DFT results

When ZnMnTe2 (space group Cm) is calculated with PBE+U, the magnetic moment is 0.00 μB/formula unit.